When the Ce(111)/ζ-Fe2N-type Mo$_{2}$C(101) interface is calculated with r2SCAN+rVV10, the equilibrium interfacial distance d$_{0}$ is 2.02 angstrom.

We ran r2SCAN+rVV10 on the TiAl(101)/olivine-type BeAl$_{2}$O$_{4}$(101) interface and found that its equilibrium interfacial distance d$_{0}$ is 1.77 angstrom.